Simulation summary

At the Boltzmann equation in the hybrid HSE06 level, SnIn<sub>4</sub>O<sub>8</sub> (#12) shows a HSE06 coherence fraction κ<sub>C</sub>/(κ<sub>P</sub> + κ<sub>C</sub>) at 300 K of 2.87 %, a κ<sub>ph</sub> anisotropy ratio (max/min, 300 K, HSE06-BTE) of 3.00, a lowest principal lattice thermal conductivity (LTC) at 300 K from an HSE06 phonon BTE calculation of 5.10 W/(m K), an average frequency-normalised phonon broadening at 300 K at the HSE06 level of 1.6 % and an average κ<sub>L</sub> at 300 K (HSE06, BTE) of 9.08 W/(m K).